First-principles data

crystal & space group & system & functional & remark & result \\
\hline
bcc W(110)/SrSb2O6(10-11) contact & - & - & r²SCAN+rVV10 with HSE06 band edges & this method failed a lab check: a barrier's change between two metals on one substrate & φBn 0.264 eV; φBp 4.59 eV \\
Zr2Ti3Ir & R-3m & - & SevenNet-0 (machine-learned potential) & - & C44 17.42 GPa; VRH Poisson's ratio 0.444; longitudinal acoustic velocity (polycrystalline average) 4.650 km s⁻¹; polycrystalline transverse sound velocity 1.472 km s⁻¹; θD from the mean sound velocity 188.2 K \\
Fe2Ga & I4/mcm & - & r2SCAN & - & lowest zone-centre optic mode frequency (negative when imaginary) 60.11 cm⁻¹ \\
Cu1 Rb5 Sb2 & #166 & - & r²SCAN with spin–orbit coupling & - & valence-band spin splitting 0.00 meV; linear-in-k valence-band spin-splitting parameter 0.00 eV Å; spin splitting of the conduction band 0.00 meV; coefficient α of the linear-in-k spin splitting in the conduction band 0.00 eV Å \\
Bi1 Sb1 Se1 Te2 & #166 & nanosheet, layer count 1 & MS0 & doubtful & surface ionization potential 5.20 eV \\
Ag1 Cl1 Ir2 P2 & #139 & - & r2SCAN & - & bulk modulus K 92 GPa \\
ordered Cd0.5Zn0.5Se & #115 & selenium-on-zinc antisite (Se_{Zn}) & r²SCAN+rVV10 with HSE06 band edges & further charges may be stable & number of unpaired electrons (q = +2) 0.00; number of unpaired electrons (q = +1) 1; number of unpaired electrons (q = 0) 0.00; number of unpaired electrons (q = -2) 0.00 \\
Gd1 I5 La2 Ru1 Sc1 & #1 & - & r2SCAN & - & net spin moment 0.00 μ_B/atom \\
Ga5 Pd5 Y2 & #47 & - & r2SCAN & - & elastic stiffness C44 45.1 GPa; elastic stiffness C55 47.9 GPa; elastic stiffness C66 44.2 GPa \\
amorphous Zr84Hf10La6 oxynitride with 8% N & - & - & r²SCAN+rVV10 & a learned potential made the glass & average Born effective charge of Hf 5.12 e; average Born effective charge of La 4.37 e; average Born effective charge of N -3.24 e; average Born effective charge of O -2.62 e; average Born effective charge of Zr 5.09 e \\
Sc4Ru2Sn5 & P2/m & - & r2SCAN & - & shear modulus 44.7 GPa; elastic modulus 114 GPa; Poisson ratio (ν) 0.27; calculated density 6.90 g/cm³; hydrostatic bulk modulus 82.0 GPa; AU 0.08 \\
Cd1 K1 Sb1 & #129 & - & HSE06 with spin–orbit coupling & - & undoped electrical conductivity over relaxation time along the a axis at room temperature 0.24 ×10¹⁸ per Ω m s; undoped electrical conductivity over relaxation time along the a axis at 600 K 2.3 ×10¹⁸ per Ω m s; undoped electrical conductivity over relaxation time along the a axis at 900 K 5.9 ×10¹⁸ per Ω m s \\
NaUTiO5 & C2/c & - & r²SCAN+U & - & absolute value of eQV_zz/h at the titanium nucleus 15.1 MHz; max. NQR freq. (Ti) 3.10 MHz \\
C2 Ta1 Ti1 & #99 & - & LDA & - & DOS near EF (about ±0.4 eV) 0.299 states/eV per atom \\
C1 Cr3 & #62 & (001) surface plane, thickness t = 8.9 Å & HSE06 & - & DOS near EF (about ±0.2 eV) 0.361 states/eV per atom \\
Cs2TcF6 & P-3m1 & - & r2SCAN & - & shear modulus 12.2 GPa; elastic modulus 31.6 GPa; Poisson ratio (ν) 0.29; calculated density 4.68 g/cm³; hydrostatic bulk modulus 24.9 GPa; AU 0.43 \\
Al1 Cu6 Mg5 & #71 & - & r2SCAN & - & partial DOS of Cu 3d states at EF per eV and Cu atom 0.053; partial DOS of Al 3p states at EF per eV and Al atom 0.35 \\
AgNbS3 & Cmcm & holes & HSE06 with spin–orbit coupling & - & thermopower S with 1e+18 carriers/cm³ at 900 K 64 μV K⁻¹; thermopower S with 1e+19 carriers/cm³ at 900 K 171 μV K⁻¹; thermopower S with 1e+20 carriers/cm³ at 900 K 180 μV K⁻¹; thermopower S with 1e+21 carriers/cm³ at 900 K 77 μV K⁻¹ \\
Au2 Mg1 Sr8 & #12 & - & r2SCAN & - & atomic volume 41.3 Å³ per atom \\
Cu2B2SeS3 & C2 & Cu vacancy, in the growth that favours it most & r²SCAN with HSE06 band edges & - & formation energy (EF = Eg/2) -0.49 eV \\
Ge1 Rh3 Y2 & #166 & - & r2SCAN & - & absolute value of eQV_zz/h at the germanium nucleus 31.1 MHz; max. NQR freq. (Ge) 5.19 MHz \\
In1 N1 Zr3 & #127 & - & r2SCAN & - & ε2^inter(3 eV) 14; ε2^inter(5 eV) 7.0 \\
Ir1 Ru1 Y1 Zr1 & #216 & - & r2SCAN & - & optical reflectivity R at 450 nm 39 %; optical reflectivity R at 550 nm 46 %; optical reflectivity R at 633 nm 53 %; optical reflectivity R at 650 nm 54 % \\
Cl4 H1 Li5 & #139 & +2% [110] uniaxial strain & HSE03 & - & calculated band-gap energy 5.56 eV \\